Simulation summary

[r2SCAN meta-GGA] BaSr2Pt9 in R-3m: worst-axis resistivity scaling figure of merit ρ0 × λ = 40.0 ×10⁻¹⁶ Ω m²
[r2SCAN + spin-orbit coupling] WMoTe2Se2 in P-3m1, no. 164: electronic band gap at the r2SCAN+SOC level = 0.64 eV
[r2SCAN+rVV10] KInGa2Cl8 in P-3m1, no. 164: density-of-states mass of conduction electrons = 0.84 mₑ, effective density of states in the conduction band at 300 K = 1.9e+19 cm⁻³, energy of the next conduction band above the lowest one = 0.15 eV, hole effective mass mh* = 5.5 mₑ, density of states effective mass of holes = 7.3 mₑ, VB effective density of states at 300 K = 5e+20 cm⁻³
[r2SCAN+U] cuprous dichromate (Cu2Cr2O7) in Fdd2, no. 43: magnetic moment at the Cu site = 0.62 Bohr magnetons, magnetic moment at the Cr site = -0.72 Bohr magnetons
[r2SCAN+U and HSE06] BaCoRhO6 in P1 (remark: signs depend on the cell's orientation): piezoelectric charge coefficient d11 = 2.4 pC/N, piezoelectric charge coefficient d12 = -1.7 pC/N, piezoelectric charge coefficient d13 = -1.8 pC/N, piezoelectric charge coefficient d14 = -6.0 pC/N, piezoelectric charge coefficient d15 = -2.6 pC/N, piezoelectric charge coefficient d16 = 0.9 pC/N
[r2SCAN meta-GGA] Hf6Zr2Mn in P-62m, no. 189, neutral Hf-on-Zr antisite defect, relative to the pure elements, supercell of 27 atoms: ΔEf = -0.03 eV
[r2SCAN+rVV10] RbTl2U3Se8 in Cm, no. 8: mean Bader effective charge QB of Rb = 0.82 e, mean Bader effective charge QB of Tl = 0.54 e, mean Bader effective charge QB of U = 1.99 e, mean Bader effective charge QB of Se = -0.99 e
[r2SCAN+rVV10] CsNiS in C2/m, no. 12: partial DOS of Ni 3d states at EF per eV and Ni atom = 0.53, partial DOS of S 3p states at EF per eV and S atom = 0.25
[r2SCAN+rVV10] C10H14Br2Ru in P-1: energy above the convex hull = 58 meV/atom, cohesion energy = 4.57 eV per atom, ρ = 2.38 g/cm³
[r2SCAN meta-GGA] Ba3Ag9In2 in Immm, no. 71: imaginary part of the dielectric constant due to interband transitions at 0.5 eV = 87, imaginary part of the dielectric constant due to interband transitions at 0.75 eV = 57, imaginary part of the dielectric constant due to interband transitions at 1 eV = 38, imaginary part of the dielectric constant due to interband transitions at 1.25 eV = 25, imaginary part of the dielectric constant due to interband transitions at 1.5 eV = 21, imaginary part of the dielectric constant due to interband transitions at 2 eV = 13
[r2SCAN meta-GGA] Mn4GaGe in P-6m2, no. 187, (11-24) slab: E_vac − EF = 4.21 eV
[r2SCAN+rVV10 shifted to the HSE06 gap] RbBiCl4 in C2/c, no. 15: RI (long-wavelength limit) = 1.84, high-frequency dielectric constant = 3.38, refractive index n (λ = 589 nm) = 1.89, Δn(λ → ∞) = 0.067, birefringence at 589 nm = 0.070, Abbe value = 21